Calculations on Ni6Ga2H (Fm-3m) with r²SCAN yield an electrons per atom (filled shells, Ni 3d) of 8.9, a band centre from the Fermi level (filled shells, Ni 3d) of -1.93 eV, an electrons per atom (filled shells, Ga 4s) of 1.3, a band centre from the Fermi level (filled shells, Ga 4s) of -7.38 eV, an electrons per atom (filled shells, Ga 4p) of 2.5 and a band centre from the Fermi level (filled shells, Ga 4p) of -4.24 eV.
With r²SCAN, we obtain for Ti4MnCo3 (P4/mmm) an electrons per atom (filled shells, Ti 3d) of 2.9, a band centre from the Fermi level (filled shells, Ti 3d) of -2.19 eV, an electrons per atom (filled shells, Mn 3d) of 6.0, a band centre from the Fermi level (filled shells, Mn 3d) of -1.40 eV, an electrons per atom (filled shells, Co 3d) of 7.8 and a band centre from the Fermi level (filled shells, Co 3d) of -2.52 eV.
With r²SCAN+rVV10, we obtain for CaIn3Bi2 (C2/c) an electrons per atom (filled shells, In 5s) of 1.4, a band centre from the Fermi level (filled shells, In 5s) of -4.89 eV, an electrons per atom (filled shells, In 5p) of 1.8, an electrons per atom (filled shells, Bi 6s) of 1.7, a band centre from the Fermi level (filled shells, Bi 6s) of -10.84 eV and an electrons per atom (filled shells, Bi 6p) of 3.4.
With r²SCAN+rVV10, we obtain for InSbTe3 (P2_1/m) an electrons per atom (filled shells, Te 5s) of 1.8, a band centre from the Fermi level (filled shells, Te 5s) of -11.06 eV, an electrons per atom (filled shells, Te 5p) of 4.3 and a band centre from the Fermi level (filled shells, Te 5p) of -2.55 eV.
With r²SCAN, we obtain for Ti4Mn3Pt (Pmmm) an electrons per atom (filled shells, Ti 3d) of 2.9, a band centre from the Fermi level (filled shells, Ti 3d) of -1.97 eV, an electrons per atom (filled shells, Mn 3d) of 6.0, a band centre from the Fermi level (filled shells, Mn 3d) of -1.63 eV, an electrons per atom (filled shells, Pt 5d) of 8.8 and a band centre from the Fermi level (filled shells, Pt 5d) of -4.72 eV.
Calculations on BaCoTaO5 (C2/c) with r²SCAN+U yield an electrons per atom (filled shells, Ba 5p) of 5.9, a band centre from the valence band top (filled shells, Ba 5p) of -10.34 eV, an electrons per atom (filled shells, Co 3d) of 6.8, a band centre from the valence band top (filled shells, Co 3d) of -4.49 eV, an electrons per atom (filled shells, Ta 5d) of 2.3 and a band centre from the valence band top (filled shells, Ta 5d) of -3.81 eV.
Calculations on C13H10ClNO (P-1) with r²SCAN+rVV10 yield an electrons per atom (filled shells, C 2p) of 2.8, a band centre from the valence band top (filled shells, C 2p) of -4.79 eV, an electrons per atom (filled shells, H 1s) of 0.7, a band centre from the valence band top (filled shells, H 1s) of -5.95 eV, an electrons per atom (filled shells, O 2p) of 4.7 and a band centre from the valence band top (filled shells, O 2p) of -3.15 eV.
Calculations on HfNb2Ru5B2 (Cmmm) with r²SCAN yield an electrons per atom (filled shells, B 2p) of 2.4 and a band centre from the Fermi level (filled shells, B 2p) of -4.46 eV.
With r²SCAN, we obtain for LaMg8Pd4 (I4/mmm) an electrons per atom (filled shells, La 5d) of 2.9, a band centre from the Fermi level (filled shells, La 5d) of -1.62 eV, an electrons per atom (filled shells, La 4f) of 0.1, a band centre from the Fermi level (filled shells, La 4f) of -1.77 eV, an electrons per atom (filled shells, Pd 4d) of 9.6 and a band centre from the Fermi level (filled shells, Pd 4d) of -3.09 eV.
Calculations on Ta2W (P-3m1) with r²SCAN yield an electrons per atom (filled shells, Ta 5d) of 4.0, a band centre from the Fermi level (filled shells, Ta 5d) of -2.03 eV, an electrons per atom (filled shells, W 5d) of 5.0 and a band centre from the Fermi level (filled shells, W 5d) of -2.11 eV.
With r²SCAN, we obtain for Ti4SnC2Sb (P-6m2) an electrons per atom (filled shells, C 2p) of 3.4, a band centre from the Fermi level (filled shells, C 2p) of -3.72 eV, an electrons per atom (filled shells, Sb 5s) of 1.6, a band centre from the Fermi level (filled shells, Sb 5s) of -10.23 eV, an electrons per atom (filled shells, Sb 5p) of 3.5 and a band centre from the Fermi level (filled shells, Sb 5p) of -4.10 eV.
With r²SCAN, we obtain for CaPt7Sb2P2 (I4/mmm) an electrons per atom (filled shells, P 3p) of 3.4 and a band centre from the Fermi level (filled shells, P 3p) of -5.18 eV.
With r²SCAN, we obtain for La2ScPd4Al3 (P-4m2) an electrons per atom (filled shells, Pd 4d) of 9.3, a band centre from the Fermi level (filled shells, Pd 4d) of -3.63 eV, an electrons per atom (filled shells, Al 3p) of 2.2 and a band centre from the Fermi level (filled shells, Al 3p) of -2.41 eV.
With r²SCAN, we obtain for AgZn2AlSe4 (I-42m) an electrons per atom (filled shells, Ag 4d) of 9.9, a band centre from the valence band top (filled shells, Ag 4d) of -2.85 eV, an electrons per atom (filled shells, Zn 3d) of 10, a band centre from the valence band top (filled shells, Zn 3d) of -6.60 eV, an electrons per atom (filled shells, Al 3p) of 1.7 and an electrons per atom (filled shells, Se 4p) of 5.0.
With r²SCAN, we obtain for VRh5In4 (P4/mmm) an electrons per atom (filled shells, V 3d) of 3.7, a band centre from the Fermi level (filled shells, V 3d) of -2.41 eV, an electrons per atom (filled shells, Rh 4d) of 8.5, a band centre from the Fermi level (filled shells, Rh 4d) of -2.68 eV, an electrons per atom (filled shells, In 5s) of 1.0 and a band centre from the Fermi level (filled shells, In 5s) of -6.95 eV.
With r²SCAN+rVV10, we obtain for Tl2AgPdCl6 (I4/m) an electrons per atom (filled shells, Tl 6s) of 2.0, a band centre from the Fermi level (filled shells, Tl 6s) of -4.05 eV, an electrons per atom (filled shells, Tl 6p) of 0.7, an electrons per atom (filled shells, Ag 4d) of 9.7, a band centre from the Fermi level (filled shells, Ag 4d) of -3.58 eV and an electrons per atom (filled shells, Pd 4d) of 8.6.